PET-OMat-S (machine-learned potential) run on Mg2AgAu3Zn10 [Cm] finished: volume of the conventional unit cell = 535.4 Å³, number of atoms in the cell = 32
LDA run on AlIn2GaPSb3 [Pm, No. 6] finished: volume of the conventional unit cell = 229.2 Å³, number of formula units Z = 1